First-principles data

## TaNbIr [Fmmm]
HSEsol results
conventional cell volume: 406.6 Å³
number of atoms in the cell: 24

## monoclinic calcium aluminum silicon nitride [Cc, monoclinic]
SCAN results
conventional cell volume: 278.9 Å³
number of formula units Z: 4
volume per atom: 11.62 Å³

## monoclinic RbBa2P5O15 [Pc, monoclinic]
optB88-vdW results
conventional cell volume: 693.2 Å³
number of formula units Z: 2
volume per atom: 15.07 Å³

## orthorhombic Rh3Co4 [Imm2, orthorhombic]
r2SCAN results
remark: doubtful
conventional cell volume (Z = 2): 174.4 Å³
volume per atom: 12.46 Å³

## monoclinic Bi2Hg2TaO4F4 [P2_1/c, monoclinic]
r2SCAN+rVV10 results
conventional cell volume: 390.5 Å³
number of formula units Z: 2
volume per atom: 15.02 Å³

## rhombohedral Y2Ni2Se [R-3m, rhombohedral]
r2SCAN results
conventional cell volume (hexagonal axes, 15 atoms): 304.0 Å³

## MnB4 [Pnnm]
r2SCAN results
conventional cell volume (10 atoms): 71.95 Å³

## hexagonal CoBC [P-6m2, hexagonal]
PET-OMat-S (machine-learned potential) results
conventional cell volume (Z = 1): 23.09 Å³
volume per atom: 7.698 Å³

## BAs [Fmm2]
rev-vdW-DF2 results
conventional cell volume: 150.6 Å³
number of formula units Z: 4

## Pb4Sn3S5Se2 [R3m]
PBE results
conventional cell volume (hexagonal axes, Z = 3): 1134 Å³

## cubic TiFeCuIn [F-43m, cubic]
LAK results
remark: not the ground state; doubtful
conventional cell volume: 257.9 Å³
number of atoms in the cell: 16

## rhombohedral AlCo3 [R-3m, rhombohedral]
EAM (force field) results
conventional cell volume (hexagonal axes): 443.5 Å³
number of formula units Z: 9

## rhombohedral YAlSe3 [R-3c, rhombohedral]
PBEsol results
conventional cell volume (hexagonal axes, Z = 6): 668.6 Å³

## orthorhombic ZnGeAsP [I2_12_12_1, orthorhombic]
LDA results
conventional cell volume: 328.2 Å³
number of atoms in the cell: 16

## monoclinic Pd8Si2Bi [C2/m, monoclinic]
PBEsol results
conventional cell volume (Z = 2): 337.0 Å³

## tetragonal Ta3Au2 [I4/mmm, tetragonal]
PBEsol results
conventional cell volume: 172.3 Å³
number of atoms in the cell: 10
volume per atom: 17.23 Å³

## orthorhombic AgBiSb2Te4 [Cmmm, orthorhombic]
PBEsol results
conventional cell volume (Z = 2): 465.9 Å³

## hexagonal ZrSeTe [P6_3mc, hexagonal]
LDA results
conventional cell volume (Z = 2): 158.6 Å³
volume per atom: 26.43 Å³

## orthorhombic Ba2AgHfSe5 [Cmc2_1, orthorhombic]
r2SCAN+rVV10 results
conventional cell volume (Z = 4): 1001 Å³

## tetragonal TiMn2Rh [P4mm, tetragonal]
r2SCAN results
conventional cell volume: 116.6 Å³
number of atoms in the cell: 8

## cubic MgInGa4Se8 [F-43m, cubic]
r2SCAN results
conventional cell volume: 1319 Å³
number of atoms in the cell: 56

## ScGaAl2N4 [P3m1]
PET-OMat-S (machine-learned potential) results
conventional cell volume: 95.11 Å³
number of formula units Z: 1

## monoclinic Sc2AlN3 [P2/m, monoclinic]
r2SCAN results
conventional cell volume (Z = 2): 126.0 Å³

## monoclinic SnHfBr6 [C2/m, monoclinic]
LDA results
conventional cell volume (Z = 2): 487.3 Å³

## trigonal Ca2VI6 [P-31m, trigonal]
LDA results
conventional cell volume: 315.9 Å³
number of atoms in the cell: 9

## orthorhombic Y4AsP2 [Cmcm, orthorhombic]
r2SCAN results
conventional cell volume (Z = 4): 690.2 Å³
volume per atom: 24.65 Å³

## trigonal WReSiN3 [P-3m1, trigonal]
r2SCAN results
conventional cell volume (12 atoms): 128.4 Å³
volume per atom: 10.70 Å³

## alpha-ZrCr2
HSE06 results
conventional cell volume: 352.5 Å³
number of formula units Z: 8

## tetragonal Cd4S3Se [I4/mmm, tetragonal]
MS-PBEl results
conventional cell volume: 342.0 Å³
number of atoms in the cell: 16

## monoclinic GeSi3O8 [C2, monoclinic]
rigid-ion Morse (force field) results
conventional cell volume (24 atoms): 347.7 Å³

## cubic Ba2RhTaO6 [Fm-3m, cubic]
r2SCAN results
conventional cell volume (40 atoms): 531.6 Å³

## monoclinic Pb2SeTe [Cm, monoclinic]
r2SCAN+rVV10 results
conventional cell volume: 253.3 Å³
number of formula units Z: 2
volume per atom: 31.66 Å³